{"compound": "SrMg3Ag9", "space_group": "No. 12", "method": "r2SCAN meta-GGA", "E_f [eV per atom]": -0.12}